DFT results

CuTe2Br [P21/c, monoclinic] was studied in r2SCAN+rVV10 shifted to the HSE06 gap, where its calculated absorption onset relative to the band gap equals 0.36 eV, its direct absorption edge (α = 10 μm⁻¹) equals 1.80 eV, its α_dir(589 nm) equals 21 per μm and its photovoltaic efficiency limit of a 0.5 μm film from direct optical transitions equals 22.1 %. Electrons in Rb3SiF7 [P4/mbm] was studied in HSE06+SOC, where its Seebeck coefficient at 600 K and a carrier concentration of 1e+18 cm⁻³ equals -495 uV/K, its Seebeck coefficient at 600 K and a carrier concentration of 1e+19 cm⁻³ equals -300 uV/K and its Seebeck coefficient at 600 K and a carrier concentration of 1e+20 cm⁻³ equals -124 uV/K. Within r2SCAN+rVV10 with HSE06 band edges, Ba vacancy in Ba4TiSb4 [P42/nmc] is found to have a transition level ε(2+/0) measured from the VBM of 0.09 eV, a transition level ε(2+/0) measured down from the CBM of 1.00 eV, a transition level ε(-/2-) measured from the VBM of 0.37 eV and a transition level ε(-/2-) measured down from the CBM of 0.72 eV. Within r2SCAN meta-GGA, the (10-12) Ti2PtAuAl2 surface [P-6m2, hexagonal] (terminated by PtAl over Ti and, on the other side, terminated by AuAl over Ti) is found to have a surface energy γ̄ (mean of top and bottom surfaces) of 1.66 J/m2 and an average isotropic surface stress (positive = tensile) of 1.9 N/m. BaIn4Sn2 [Cmmm, orthorhombic] was studied in r2SCAN meta-GGA, where its unscreened intraband plasma energy equals 4.65 eV, its minimum unscreened plasma energy over polarizations equals 4.04 eV, its energy of the lowest plasmon mode equals 10.75 eV, its plasmonic quality factor −ε1/ε2 at 633 nm equals 0.55, its solar-weighted absorptance of an optically thick sample equals 29 % and its daylight transmittance of a 10 nm film equals 17 %. HfFe3P2 [C2/m, monoclinic] was studied in r2SCAN meta-GGA, where its 5d-projected local density of states at the Fermi level per eV per hafnium atom equals 0.39, its 3d-projected local density of states at the Fermi level per eV per iron atom equals 0.52 and its 3p-projected local density of states at the Fermi level per eV per phosphorus atom equals 0.075. Sr2Cu4Ga3Sn [P-4m2, tetragonal] was studied in r2SCAN meta-GGA, where its ε″ (interband, 3 eV) equals 5.5 and its ε″ (interband, 5 eV) equals 5.6. BaHfZrOs3PtAl2 [Pmmn] was studied in r2SCAN meta-GGA, where its bulk modulus K equals 63 GPa. Within SCAN, Sr2AuAs [R-3m] (remark: doubtful: it includes the strain energy of another functional's geometry) is found to have an energy per atom referenced to the Fm-3m structure of 52.52 meV per atom. Within r2SCAN meta-GGA, SrPbAlTaO6 [F-43m, cubic] is found to have a CBM effective mass of 0.47 mₑ. PbAcO2Cl [I4mm, tetragonal] was studied in HSE06 hybrid DFT, where its calculated band gap Eg equals 3.7 eV. Y12Ni6Sb [Im-3] was studied in r2SCAN meta-GGA, where its total DOS at the Fermi energy calculated with SOC equals 0.91 per eV per atom. Cs3NaIrO4 [C2/c, monoclinic] was studied in r2SCAN meta-GGA, where its heat of formation equals -1.4 eV per atom. Y5Ir4Cu [P4/mmm, tetragonal] was studied in r2SCAN meta-GGA, where its ε″ (interband, 3 eV) equals 7.7 and its ε″ (interband, 5 eV) equals 13. B replacing Si in Ag2ZnSiTe4 [I-42m, tetragonal] (1 in 5) was studied in r2SCAN meta-GGA, where its a-axis lattice constant equals 6.019 Å, its c-axis length equals 12.95 Å, its mean distance between the dopant and its 4 nearest neighbours equals 2.309 Å and its volumetric strain based on volume per atom equals -2.096 %. Within r2SCAN meta-GGA, CaHfN2 [R-3m] is found to have a highest lattice vibrational frequency of 650 cm⁻¹, a first moment of the normalized phonon density of states of 333 cm⁻¹, a Debye temperature ΘD based on the mean phonon frequency ⟨ω⟩ of 639 K, a width of the widest forbidden frequency range between phonon bands of 0 cm⁻¹, a zero-point energy of 61.9 meV per atom and a specific heat at constant volume at 298 K of 0.320 J/(g K). Within r2SCAN meta-GGA, NdPtSi [I41md, tetragonal] is found to have a bandwidth of hyperbolic dispersion of 0.00 eV and an absorptive part ε2 of the interband dielectric function averaged from 800 to 2500 nm of 37. Sb replacing Zn in zinc oxide (ZnO) (in the growth that favours it most) was studied in r2SCAN with HSE06 band edges (remark: further charges may be stable), where its formation energy with the Fermi level at midgap equals 0.58 eV. Within DFT (PBEsol), ordered Ba0.5Sr1.5PdAg3Ga4 [Fmm2, orthorhombic] is found to have a heat of formation of -0.4 eV per atom. Within DFT (PBEsol), niobium dioxide (NbO2) [I4/mmm, tetragonal] is found to have a shear elastic modulus of 23 GPa and a Young's modulus E of 63 GPa. In the lab, NbO2 (tetragonal, I41/a) shows a shear modulus of 97.19 GPa (296 K, Hill average from single-crystal constants, ultrasonic pulse). NbNiS2 [P21/c, monoclinic] was studied in r2SCAN+rVV10, where its Re εr at 633 nm wavelength equals 6.1 and its imaginary part of the dielectric function at 633 nm equals 11. Within r2SCAN+U, TlNp6O18 [P1, triclinic] is found to have an average atomic basin volume of thallium from Bader analysis of 35.6 Å³, an average atomic basin volume of neptunium from Bader analysis of 14.9 Å³ and an average atomic basin volume of oxygen from Bader analysis of 16.4 Å³. Within r2SCAN with hybrid band edges, a Tb0.6In0.4O1.5/1L-WSe2 stack (remark: a learned potential made the glass; this method failed its lab check; 4f levels left out) is found to have an electron tunneling barrier of 1.053 eV and a hole tunneling barrier of 1.439 eV. Within r2SCAN meta-GGA, Ra2YbBiO6 [Fm-3m] is found to have an electric field gradient Vzz at Ra of -0.34 ×10²¹ V/m², a radium electric field gradient (EFG) asymmetry parameter of 0.40, an electric field gradient Vzz at O of 8.93 ×10²¹ V/m², an oxygen electric field gradient (EFG) asymmetry parameter of 0.03, a magnitude of e²qQ/h at the O site of 5.53 MHz and a highest pure quadrupole resonance frequency of oxygen of 1.66 MHz.